DFT results

SrNiCuSi2 [I-4m2]
functional: r2SCAN
EFG Vzz (Si): 2.99 ×10²¹ V/m²
quadrupole asymmetry parameter for silicon: 0.31

BaFeSi4O10 [P4/ncc]
functional: r²SCAN+U
EFG Vzz (Ba): -1.73 ×10²¹ V/m²
quadrupole asymmetry parameter for barium: 0.00
unsigned quadrupole coupling constant (QCC) of Ba: 9.90 MHz
maximum barium nuclear quadrupole resonance (NQR) frequency: 4.95 MHz
EFG Vzz (Fe): 1.02 ×10²¹ V/m²
quadrupole asymmetry parameter for iron: 0.00

As2SO6 [P21212]
functional: r²SCAN+rVV10
EFG Vzz (As): -30.1 ×10²¹ V/m²
quadrupole asymmetry parameter for arsenic: 0.47
unsigned quadrupole coupling constant (QCC) of As: 227 MHz
maximum arsenic nuclear quadrupole resonance (NQR) frequency: 117 MHz
EFG Vzz (S): -4.89 ×10²¹ V/m²
quadrupole asymmetry parameter for sulfur: 0.64

RhTeI [C2/m]
functional: r²SCAN+rVV10
EFG Vzz (Rh): -2.22 ×10²¹ V/m²
quadrupole asymmetry parameter for rhodium: 0.43
EFG Vzz (Te): -11.8 ×10²¹ V/m²
quadrupole asymmetry parameter for tellurium: 0.83
EFG Vzz (I): 14.5 ×10²¹ V/m²
quadrupole asymmetry parameter for iodine: 0.13

Y4IrIn [F-43m]
functional: r2SCAN
EFG Vzz (In): 11.8 ×10²¹ V/m²
quadrupole asymmetry parameter for indium: 0.00
unsigned quadrupole coupling constant (QCC) of In: 220 MHz
maximum indium nuclear quadrupole resonance (NQR) frequency: 36.7 MHz

BaPd2SnSb [P4/nmm]
functional: r2SCAN
EFG Vzz (Sb): 6.13 ×10²¹ V/m²
quadrupole asymmetry parameter for antimony: 0.00
unsigned quadrupole coupling constant (QCC) of Sb: 80.4 MHz
maximum antimony nuclear quadrupole resonance (NQR) frequency: 24.1 MHz

Y3ScC2Se2 [P3m1]
functional: r2SCAN
EFG Vzz (Sc): 0.31 ×10²¹ V/m²
quadrupole asymmetry parameter for scandium: 0.00
unsigned quadrupole coupling constant (QCC) of Sc: 1.62 MHz
maximum scandium nuclear quadrupole resonance (NQR) frequency: 0.348 MHz

LaHgSi [Cmcm]
functional: r2SCAN
EFG Vzz (La): 1.98 ×10²¹ V/m²
unsigned quadrupole coupling constant (QCC) of La: 9.86 MHz
maximum lanthanum nuclear quadrupole resonance (NQR) frequency: 2.07 MHz
EFG Vzz (Si): -2.97 ×10²¹ V/m²

Cs2CaH2F2 [I4/mmm]
functional: r2SCAN
EFG Vzz (Cs): 0.24 ×10²¹ V/m²
quadrupole asymmetry parameter for cesium: 0.00
unsigned quadrupole coupling constant (QCC) of Cs: 0.020 MHz
maximum cesium nuclear quadrupole resonance (NQR) frequency: 0.004 MHz
EFG Vzz (Ca): 0.80 ×10²¹ V/m²
quadrupole asymmetry parameter for calcium: 0.00

silver sulfide bromide [Cmcm]
functional: r2SCAN
EFG Vzz (S): 3.56 ×10²¹ V/m²
quadrupole asymmetry parameter for sulfur: 0.45
unsigned quadrupole coupling constant (QCC) of S: 5.97 MHz
maximum sulfur nuclear quadrupole resonance (NQR) frequency: 3.08 MHz

Ag4GeTe4 [Cmcm]
functional: r²SCAN+rVV10
EFG Vzz (Ge): -0.86 ×10²¹ V/m²
quadrupole asymmetry parameter for germanium: 0.34
unsigned quadrupole coupling constant (QCC) of Ge: 4.09 MHz
maximum germanium nuclear quadrupole resonance (NQR) frequency: 0.674 MHz

Ba3SrIr2O9 [P-3m1]
functional: r2SCAN
EFG Vzz (Sr): -4.09 ×10²¹ V/m²
quadrupole asymmetry parameter for strontium: 0.00
unsigned quadrupole coupling constant (QCC) of Sr: 30.2 MHz
maximum strontium nuclear quadrupole resonance (NQR) frequency: 5.03 MHz

SrMg2AuZn [I4mm]
functional: r2SCAN
EFG Vzz (Sr): 3.53 ×10²¹ V/m²
quadrupole asymmetry parameter for strontium: 0.00
unsigned quadrupole coupling constant (QCC) of Sr: 26.0 MHz
maximum strontium nuclear quadrupole resonance (NQR) frequency: 4.34 MHz
EFG Vzz (Mg): 0.47 ×10²¹ V/m²
quadrupole asymmetry parameter for magnesium: 0.09

TiTa4Fe5 [P4/mmm]
functional: r2SCAN
EFG Vzz (Ti): -0.49 ×10²¹ V/m²
quadrupole asymmetry parameter for titanium: 0.00
unsigned quadrupole coupling constant (QCC) of Ti: 2.96 MHz
maximum titanium nuclear quadrupole resonance (NQR) frequency: 0.633 MHz

V6SnAs [Pm-3]
functional: r2SCAN
EFG Vzz (V): 1.28 ×10²¹ V/m²
quadrupole asymmetry parameter for vanadium: 0.09
unsigned quadrupole coupling constant (QCC) of V: 1.60 MHz
maximum vanadium nuclear quadrupole resonance (NQR) frequency: 0.343 MHz
EFG Vzz (Sn): 0.00 ×10²¹ V/m²
EFG Vzz (As): 0.00 ×10²¹ V/m²

Ruddlesden-Popper dicalcium manganate [I4_1/acd]
functional: r²SCAN+U
EFG Vzz (Ca): -3.19 ×10²¹ V/m²
quadrupole asymmetry parameter for calcium: 0.98
unsigned quadrupole coupling constant (QCC) of Ca: 3.15 MHz
maximum calcium nuclear quadrupole resonance (NQR) frequency: 0.604 MHz
EFG Vzz (Mn): -0.24 ×10²¹ V/m²
quadrupole asymmetry parameter for manganese: 0.00

Bi3NbO7 [C222_1]
functional: r2SCAN
EFG Vzz (Nb): -2.02 ×10²¹ V/m²
quadrupole asymmetry parameter for niobium: 0.96
unsigned quadrupole coupling constant (QCC) of Nb: 15.6 MHz
maximum niobium nuclear quadrupole resonance (NQR) frequency: 2.40 MHz

BaCe2Si2S8 [Cc]
functional: r²SCAN+rVV10
EFG Vzz (Ba): 6.27 ×10²¹ V/m²
quadrupole asymmetry parameter for barium: 0.39
unsigned quadrupole coupling constant (QCC) of Ba: 35.8 MHz
maximum barium nuclear quadrupole resonance (NQR) frequency: 18.3 MHz

Ca2Zn6Ga [P-3m1]
functional: r2SCAN
EFG Vzz (Ca): -0.03 ×10²¹ V/m²
EFG Vzz (Zn): -2.09 ×10²¹ V/m²
quadrupole asymmetry parameter for zinc: 0.02
unsigned quadrupole coupling constant (QCC) of Zn: 6.17 MHz
maximum zinc nuclear quadrupole resonance (NQR) frequency: 1.85 MHz
EFG Vzz (Ga): 1.76 ×10²¹ V/m²

W2Fe5AlB2 [P4/mbm]
functional: r2SCAN
EFG Vzz (B): -0.25 ×10²¹ V/m²
quadrupole asymmetry parameter for boron: 0.30
unsigned quadrupole coupling constant (QCC) of B: 0.242 MHz
maximum boron nuclear quadrupole resonance (NQR) frequency: 0.123 MHz

Zr2V3Ge4 [Pnma]
functional: r2SCAN
EFG Vzz (Zr): -1.38 ×10²¹ V/m²
quadrupole asymmetry parameter for zirconium: 0.81
unsigned quadrupole coupling constant (QCC) of Zr: 5.87 MHz
maximum zirconium nuclear quadrupole resonance (NQR) frequency: 1.60 MHz

Ce6Ru2Hg [C2/m]
functional: r2SCAN
EFG Vzz (Ru): 20.4 ×10²¹ V/m²
quadrupole asymmetry parameter for ruthenium: 0.16
unsigned quadrupole coupling constant (QCC) of Ru: 227 MHz
maximum ruthenium nuclear quadrupole resonance (NQR) frequency: 67.6 MHz

La2YAu [Imm2]
functional: r2SCAN
EFG Vzz (Y): 11.0 ×10²¹ V/m²
quadrupole asymmetry parameter for yttrium: 0.14

CuNpSe2 [P2_1/c]
functional: r2SCAN
EFG Vzz (Cu): 1.58 ×10²¹ V/m²
quadrupole asymmetry parameter for copper: 0.21
unsigned quadrupole coupling constant (QCC) of Cu: 8.40 MHz
maximum copper nuclear quadrupole resonance (NQR) frequency: 4.23 MHz